DFT results

Compound & Symmetry & Case & Method & Remark & Result \\
\hline
orthorhombic Au$_{3}$NbTe$_{2}$Se$_{2}$ & Cmm2, no. 35 & - & r²SCAN+rVV10 & - & Nb–Se nearest-neighbor distance 2.49 Å; Au–Se nearest-neighbor distance 2.59 Å; Au–Te nearest-neighbor distance 2.67 Å \\
ordered Rb0.5K1.5PaSe3 & C2/m & - & r²SCAN+rVV10 & - & electron m* (∥ b) 6.8 m0; effective electron mass in the c direction 27 m0 \\
trigonal AgInGa$_{2}$Br$_{8}$ & P-3, no. 147 & - & r²SCAN+rVV10 & - & calculated bandgap energy 2.93 eV \\
orthorhombic Ti$_{5}$VCo$_{6}$ & Immm, no. 71 & - & r2SCAN & - & average volume per atom 13.1 Å3/atom \\
Cs2SiAs2 & P42/mcm & - & HSE06 & - & calculated bandgap energy 1.55 eV \\
orthorhombic Nb$_{5}$Si$_{3}$ & Fmmm, no. 69 & gold substituting for silicon (site 2 of 3), 1 in every 12 substituted & optB88-vdW & doubtful: it includes the strain energy of another functional's geometry & energy of substitution 2.02 eV \\
tetragonal CaMgRhGe$_{2}$ & I-4m2, no. 119 & - & r2SCAN & - & reflectance dip wavelength 570 nm; reflectivity at the dip wavelength 38 % \\
trigonal BaInCrF$_{6}$ & P3m1, no. 156 & zinc substituting for indium, 1 in every 6 substituted & r2SCAN & doubtful: the result may have an error that comes from the set-up or the analysis & average distance from the impurity site to the 12 nearest atoms 2.839 Å \\